r2SCAN meta-GGA gives the (001) surface of Mg3CaSiN4 (I41/a, no. 88) (Ca termination above N) an outer atoms move out from slab middle (Ca) of -0.26 Å. r2SCAN meta-GGA gives the (110) surface of AlCo2Ta2Sb (I-42d, no. 122) (AlCo2Ta2Sb termination above AlCo2Ta2Sb) an outer atoms move out from slab middle (Co) of -0.15 Å, an outer atoms move out from slab middle (Ta) of -0.09 Å, an outer atoms move out from slab middle (Sb) of 0.29 Å and an outer atoms move out from slab middle (Al) of -0.14 Å. r2SCAN meta-GGA predicts that the (010) surface of Ho2CuS2O14Te2 (P-1, no. 2) (O termination above O and Te) has an outer atoms move out from slab middle (O) of -0.16 Å. r2SCAN meta-GGA gives the (112) surface of CuYP2 (P4/nmm, no. 129) (P termination above Y) an outer atoms move out from slab middle (P) of 0.16 Å. r2SCAN+rVV10 gives the (001) surface of anti-Ruddlesden-Popper Sr4P2O (I4/mmm, no. 139) (Sr termination above P) an outer atoms move out from slab middle (Sr) of -0.05 Å. r2SCAN+rVV10 gives the (210) surface of Cd4Te3Se (P-43m, no. 215) (half a plane of TeSe termination above Cd) an outer atoms move out from slab middle (Te) of 0.27 Å and an outer atoms move out from slab middle (Se) of -0.07 Å. r2SCAN meta-GGA gives the (100) surface of cristobalite-type boron phosphate (half a plane of O termination above O) an outer atoms move out from slab middle (O) of 0.04 Å. r2SCAN meta-GGA predicts that the (100) surface of Fe2AlO4 spinel (Fd-3m) (ending in half a plane of Fe2O4 over Al) has an outer atoms move out from slab middle (Fe) of -0.48 Å and an outer atoms move out from slab middle (O) of 0.21 Å. r2SCAN+rVV10 predicts that the (010) surface of AuCdCsS2 (Cmme, no. 67) (half a plane of Cs termination above S) has an outer atoms move out from slab middle (Cs) of -0.43 Å. r2SCAN meta-GGA predicts that the (001) surface of Ni2Ag2AsO6 (C2/m, no. 12) (half a plane of Ag termination above 3 O) has an outer atoms move out from slab middle (Ag) of -0.46 Å. r2SCAN meta-GGA predicts that the (010) surface of wurtz-kesterite FeAg2SiS4 (S termination above AgFeS) has an outer atoms move out from slab middle (S) of 0.18 Å. r2SCAN meta-GGA predicts that the (110) surface of InMgCa3 (Cmcm, no. 63) (Ca termination above Mg, Ca and In) has an outer atoms move out from slab middle (Ca) of -0.01 Å.